DFT results

With r2SCAN meta-GGA, we obtain for Fe5Zn2Al in I4/mmm an average interband ε₂ between 800 and 2500 nm of 50.
With r2SCAN+rVV10, we obtain for Ba1 Na2 Se4 Ti1 in I-42m, No. 121 a hull distance of 40 meV per atom, a cohesive energy Ec of 4.10 eV per atom and a mass density of 3.98 g/cm³.
With r2SCAN meta-GGA, we obtain for Mg2 Rh2 Sr1 in I4/mmm, No. 139 (elements: metals) a formation energy of the most stable exchange antisite pair of 0.75 eV.
With HSE06 hybrid DFT, we obtain for electrons in F1 Ho1 S1 in P4/nmm, No. 129 a Seebeck coefficient at 600 K and a carrier concentration of 1e+18 cm⁻³ of -467 μV K⁻¹, a Seebeck coefficient at 600 K and a carrier concentration of 1e+19 cm⁻³ of -272 μV K⁻¹ and a Seebeck coefficient at 600 K and a carrier concentration of 1e+20 cm⁻³ of -105 μV K⁻¹.
With r2SCAN+rVV10, we obtain for Ag1 Ga4 In1 Te8 in C2, No. 5 a bulk modulus B0 of 34 GPa.
Calculations on Ca3 I2 N2 Yb1 in P3m1, No. 156 with r2SCAN shifted to the HSE06 gap yield a n⊥c (λ = 589 nm) of 2.39 and a refractive index at 589 nm for light polarized along c of 2.76.
With r2SCAN with HSE06 band edges, we obtain for O vacancy in Ba2YHO3 in P4/nmm (site 2c at 0.25 0.25 0.92) (remark: further charges may be stable) a zero-phonon line (ZPL) for hole capture at q = +1 of 2.90 eV, a relaxation energy E_rel (hole capture, initial charge +1) of 1.16 eV, a mean phonon energy of the q → q + 1 hole-capture transition with q = +1 of 43 meV, a Huang–Rhys factor S (lower bound, hole capture, q = +1) of 27.3, a classical energy barrier for hole capture by multiphonon emission at charge +1 of 0.65 eV and a free-to-bound emission peak (radiative hole capture, initial q = +1) of 1.74 eV.
Calculations on Cu1 Ga5 O8 in F-43m, No. 216 with r2SCAN meta-GGA yield an optical dielectric constant (real part, 633 nm) of 3.5 and an imaginary part of the dielectric function at 633 nm of 0.20.
With r2SCAN meta-GGA, we obtain for Mn2GaB2 in Cmmm a formation energy per atom of -0.29 eV per atom.
Calculations on GeSe in R-3m with HSE06 + spin-orbit coupling yield a S (undoped, τ ∝ 1/DOS, 300 K) of -5 μV K⁻¹, a S (undoped, τ ∝ 1/DOS, 600 K) of 35 μV K⁻¹ and a S (undoped, τ ∝ 1/DOS, 900 K) of 49 μV K⁻¹.
With r2SCAN meta-GGA, we obtain for Bi1 Co1 Y4 in P2_1/c, No. 14 a magnetization M of 0.31 Bohr magnetons per atom.
Calculations on O7 S3 Si2 Sm4 in I4_1/amd, No. 141 (at a temperature of 600 K) with r2SCAN meta-GGA yield a κL along a in a single 100 nm grain of 1.0 W/m-K, a b-axis κph within one 100 nm crystallite of 1.0 W/m-K and a lattice contribution to the thermal conductivity along c within one grain of size 100 nm of 0.80 W/m-K.
Calculations on Ir6 Sc1 W1 in P4/mmm, No. 123 with r2SCAN meta-GGA yield an elastic stiffness C11 of 601 GPa, an elastic stiffness C12 of 111 GPa, an elastic stiffness C13 of 226 GPa, an elastic stiffness C33 of 526 GPa, an elastic stiffness C44 of 259 GPa and an elastic stiffness C66 of 141 GPa.
Calculations on O13 Pb4 Sb2 Sn2 in C222_1, No. 20 with r2SCAN meta-GGA yield a cell volume per atom of 14.2 Å3/atom.
Calculations on Ta3 Zr4 in I4/mmm, No. 139 with r2SCAN meta-GGA yield an interband imaginary permittivity ε″ at 0.5 eV of 115, an interband imaginary permittivity ε″ at 0.75 eV of 66, an interband imaginary permittivity ε″ at 1 eV of 41, an interband imaginary permittivity ε″ at 1.25 eV of 30, an interband imaginary permittivity ε″ at 1.5 eV of 20 and an interband imaginary permittivity ε″ at 2 eV of 12.
With r2SCAN+rVV10, we obtain for As1 K1 Zn1 in P6_3/mmc, No. 194 a phonon free energy Fph(50 K) of 25 meV per atom, a phonon free energy Fph(100 K) of 20 meV per atom, a phonon free energy Fph(200 K) of -4 meV per atom, a phonon free energy Fph(298 K) of -38 meV per atom, a phonon free energy Fph(600 K) of -188 meV per atom and a phonon free energy Fph(1000 K) of -446 meV per atom.
With r2SCAN meta-GGA, we obtain for Ni1 S1 Sc2 in Cmcm, No. 63 a magnitude of e²qQ/h at the S site of 1.36 MHz and a highest NQR transition frequency for S of 0.739 MHz.
Calculations on MnCo4In in F-43m with r2SCAN meta-GGA yield an optical dielectric constant (real part, 633 nm) of -7.6 and an imaginary part of the dielectric function at 633 nm of 17.
Calculations on Cd1 Cu2 Ge1 Se2 Te2 (1 1 1) in Fmm2, No. 42 (top layer a half layer of Se, then Cu) with r2SCAN+rVV10 yield a work function Φ of 5.47 eV.
With r2SCAN+U, we obtain for Cu1 Na4 O3 in Cm, No. 8 a bulk modulus B0 of 54 GPa.
With r2SCAN meta-GGA, we obtain for F6 Pb1 Zr1 in Fm-3m, No. 225 a directionally averaged hole effective mass (harmonic mean) of 0.705 mₑ.
With r2SCAN meta-GGA, we obtain for Mn5 Nb4 Sc1 in P4/mmm, No. 123 a Sc local moment of -0.48 μB.
With r2SCAN+rVV10, we obtain for Cd6 S1 Te5 in Cm, No. 8 a formation energy per atom of -0.55 eV per atom.
Calculations on AcAl(PO4)2 in C2/m with r2SCAN meta-GGA yield a cell volume per atom of 12.4 Å3/atom.
With r2SCAN+U, we obtain for CaVP2O7 in P-1 an electron mass 16° off the [11−1] direction of 0.52 mₑ, an electron mass 26° off the [1−11] direction of 0.54 mₑ and an electron effective mass me* (16° off the b-axis) of 0.63 mₑ.
With HSE06 hybrid DFT, we obtain for a defect pair of a La substitutional on Hf and a La substitutional on Hf (La(Hf)–La(Hf)) in ordered Hf0.5Zr0.5O2 in Pc, No. 7 (ordered alloy) (remark: La_Hf–La_Hf(-2) can rearrange into a lower defect; La_Hf–La_Hf can rearrange into a lower defect) a metastable E(-/2-) - E_VBM of 0.89 eV and a metastable E_CBM - E(-/2-) of 4.69 eV.
Calculations on Pd8 Sr3 Zn1 in R3m, No. 160 with r2SCAN meta-GGA yield a 4d orbital population per Pd atom (occupied states) of 9.5, an EF-referenced center of mass of the occupied Pd 4d partial DOS of -2.48 eV, a 3d orbital population per Zn atom (occupied states) of 10 and an EF-referenced center of mass of the occupied Zn 3d partial DOS of -7.05 eV.
With r2SCAN+D3(BJ), we obtain for Cd1 Mg2 S3 in Cc, No. 9 a computed E_gap of 3.16 eV.
With r2SCAN + spin-orbit coupling, we obtain for holes in In2 Se4 Te1 in I4/m, No. 87 a Seebeck coefficient at 600 K and a carrier concentration of 1e+18 cm⁻³ of 797 μV K⁻¹, a Seebeck coefficient at 600 K and a carrier concentration of 1e+19 cm⁻³ of 599 μV K⁻¹, a Seebeck coefficient at 600 K and a carrier concentration of 1e+20 cm⁻³ of 400 μV K⁻¹ and a Seebeck coefficient at 600 K and a carrier concentration of 1e+21 cm⁻³ of 202 μV K⁻¹.
With r2SCAN meta-GGA, we obtain for Co2 Ge3 Tb3 in Cmcm, No. 63 a M_tot (excl. 4f) of 0.00 μB per formula unit.
Calculations on C15H14O2 in P-1, No. 2 with r2SCAN+rVV10 yield an average partial charge on carbon by Bader partitioning of 0.08 e, an average partial charge on hydrogen by Bader partitioning of 0.09 e and an average partial charge on oxygen by Bader partitioning of -1.20 e.
Calculations on Sr2Pd5Si4 in Cmce with r2SCAN meta-GGA yield an orbital-resolved DOS at EF for Sr 4d (eV⁻¹ per Sr atom) of 0.40, an orbital-resolved DOS at EF for Pd 4d (eV⁻¹ per Pd atom) of 0.22 and an orbital-resolved DOS at EF for Si 3p (eV⁻¹ per Si atom) of 0.37.